- NbW2Re4 (space group I4mm, tetragonal): r2SCAN meta-GGA volume of the conventional unit cell 218.0 Å³, number of atoms in the cell 14, volume per atom 15.57 Å³
- In4AlPSb4 (space group I-4m2): PET-OMAD-S (machine-learned potential) conventional cell volume (20 atoms) 629.0 Å³